DFT results

Task: estimate the DFT-r2SCAN result for the (10-11) surface of akimotoite (MgSiO3) (R-3) (ending in O over Si).
Answer: calculated band gap at the surface 5.31 eV

Q: What does DFT-r2SCAN give for Cd₂OS(110) (I-42d, #122) (top layer Cd, then OS)?
A: The calculated band gap at the surface is 0.65 eV.

Q: What does DFT-r2SCAN give for SrSi₂O₅(112) (Cmce, #64) (top layer half a layer of O, then SiO₂)?
A: The calculated band gap at the surface is 4.49 eV.

Q: What does r²SCAN+U give for Ga₂V₂O₇(10-1) (C2/c, #15) (top layer 2 O, then V (out of GaV), Ga (out of GaV) and O)?
A: The calculated band gap at the surface is 0.83 eV.